DFT-r2SCAN gives Mo6PtCu (space group Pm-3) a mean density of states in a window of roughly ±0.2 eV centred on EF of 0.825 states/eV per atom. DFT-PBEsol gives triclinic C₄H₁₂I₆O₄Ta₂ (space group P1̄) (remark: doubtful: it includes the strain energy of another functional's geometry) a formation energy of -0.7 eV per atom. DFT-HSE06 gives the point defect Hᵢ in 4H-GaSe a charge-state transition level (-/+) referenced to the VBM of 0.85 eV and a charge-state transition level (-/+) under the CBM of 1.01 eV. DFT-r2SCAN gives the orthorhombic Co₂P(101) surface (CoP-terminated, with Co beneath) a change in distance of the outermost Co atoms from the slab midplane on relaxation of -0.24 Å and a change in distance of the outermost P atoms from the slab midplane on relaxation of -0.01 Å. r2SCAN+rVV10 predicts that monoclinic Rb₃InSe₃ (space group C2/m) has an occupied Se 4p band center relative to the valence band maximum of -0.87 eV. DFT-r2SCAN gives Cu2Sb-type MnAlGe (at 300 K) (remark: metallic, and in good metals electrons carry most of the heat; the lattice part leaves out scattering by electrons, so may be too high) an electronic thermal conductivity at 300 K from the Wiedemann–Franz law (PBEsol) of 17 W/(m·K), a lattice thermal conductivity (κl) along [100] of 11 W/(m·K), a b-axis lattice thermal conductivity of 11 W/(m·K) and a κL along c of 10 W/(m·K). DFT-r2SCAN predicts that hexagonal La₃MnAl₃Sn₂ (space group P6̄2m) has a minimum Mn–Al interatomic distance of 2.82 Å, a minimum La–Mn interatomic distance of 3.00 Å and a minimum Al–Sn interatomic distance of 3.04 Å. DFT-r2SCAN predicts that Hf2TaTiO8 (space group C222) has a V/N of 13 A^3/atom.